First-principles data

triclinic copper(II) tungstate, T = 600 K by r²SCAN => median heat-carrier speed in the least thermally conductive direction 1.2 km s⁻¹, median lifetime of the phonons responsible for heat conduction along the hardest heat-flow direction 5.0 ps
Br₇Nb₃Se (#156), T = 600 K by r²SCAN+rVV10 => median heat-carrier speed in the least thermally conductive direction 1.2 km s⁻¹, median lifetime of the phonons responsible for heat conduction along the hardest heat-flow direction 14 ps
O₃SnTi (#11), T = 300 K by r²SCAN+rVV10 => v_median of heat carriers along the axis of largest κ 2.1 km s⁻¹, median lifetime of heat-carrying phonons along the direction of highest thermal conductivity 4.0 ps
CaHfO₆W (#163), T = 300 K by r²SCAN => v_median of heat carriers along the axis of largest κ 2.3 km s⁻¹, median lifetime of heat-carrying phonons along the direction of highest thermal conductivity 9.0 ps
ClGaTe (#58), T = 300 K by r²SCAN+rVV10 => median heat-carrier speed in the least thermally conductive direction 1.1 km s⁻¹, median lifetime of the phonons responsible for heat conduction along the hardest heat-flow direction 48 ps
LiS₂Sc (#166), T = 300 K by r²SCAN => v_median of heat carriers along the axis of largest κ 2.7 km s⁻¹, median lifetime of heat-carrying phonons along the direction of highest thermal conductivity 4.1 ps
KLiSe₃Th (#63), T = 300 K by r²SCAN+rVV10 => v_median of heat carriers along the axis of largest κ 1.7 km s⁻¹, median lifetime of heat-carrying phonons along the direction of highest thermal conductivity 8.8 ps
RbYS4 (P4/nbm), at 600 K by r²SCAN => v_median of heat carriers along the axis of largest κ 1.9 km s⁻¹, median lifetime of heat-carrying phonons along the direction of highest thermal conductivity 2.3 ps